* SrGeTeO6 in No. 149, conduction electrons: HSE06 + spin-orbit coupling S (900 K, doping 1e+18 cm⁻³) -542 μV K⁻¹, S (900 K, doping 1e+19 cm⁻³) -345 μV K⁻¹, S (900 K, doping 1e+20 cm⁻³) -163 μV K⁻¹
* InP3O9 in No. 9, conduction electrons: HSE06 + spin-orbit coupling S (900 K, doping 1e+18 cm⁻³) -569 μV K⁻¹, S (900 K, doping 1e+19 cm⁻³) -372 μV K⁻¹, S (900 K, doping 1e+20 cm⁻³) -185 μV K⁻¹